First-principles data

| compound | symmetry | method | plasma energy [eV] | RMS Fermi velocity [×10⁵ m/s] | product of electrical resistivity ρ and carrier mean free path λ [×10⁻¹⁶ Ω m²] | plasma frequency along the direction where it is lowest [eV] | maximum plasma frequency [eV] | resistivity × MFP along the best axis [×10⁻¹⁶ Ω m²] |
|---|---|---|---|---|---|---|---|---|
| Sr4AsP2 | I-42d, #122 | r²SCAN+rVV10 | 1.69 | 1.78 | 34.6 | 1.68 | 1.69 | 34.4 |
| Nb12IrGa3 | Pmmm | r²SCAN | 2.93 | 2.42 | 15.1 | 2.63 | 3.29 | 13.0 |
| La4PdIn | C2/c, #15 | r²SCAN | 2.07 | 2.44 | 30.7 | 1.93 | 2.15 | 28.2 |
| Pd4GaAl3 | R-3m, #166 | r²SCAN | 7.92 | 10.8 | 8.60 | 7.74 | 8.01 | 8.39 |